{"compound": "BaPb2Sb2As2", "space_group": "R-3m", "method": "r2SCAN", "unit cell volume (hexagonal axes) [Å³]": 680.8, "number of atoms in the cell": 21}
{"compound": "LiScGaZr2N5", "space_group": "P3m1", "method": "r2SCAN", "unit cell volume (10 atoms) [Å³]": 117.5}
{"compound": "BaRhIrSi2", "space_group": "I-4m2", "method": "r2SCAN", "unit-cell volume (10 atoms) [Å³]": 205.8}
{"compound": "Ba4TiRu3O12", "space_group": "R-3m", "method": "MACE-MPA-0 (machine-learned potential)", "unit cell volume (hexagonal axes) [Å³]": 844.2, "number of atoms in the cell": 60}
{"compound": "NiGa7Mo8O32", "space_group": "Fmm2", "method": "r2SCAN+U", "cell volume (192 atoms) [Å³]": 2043}
{"compound": "Pt2AuZn7", "space_group": "P3m1", "method": "r2SCAN", "volume of the unit cell [Å³]": 162.6, "number of formula units Z": 1}
{"compound": "NaTlCdCl6", "space_group": "P-31c", "method": "r2SCAN+rVV10", "cell volume (Z = 2) [Å³]": 462.1, "volume per atom [Å³]": 25.67}
{"compound": "lutetium hydride oxide (LuHO)", "space_group": "F-43m", "method": "r2SCAN+rVV10", "conventional cell volume [Å³]": 134.8, "number of atoms in the cell": 12}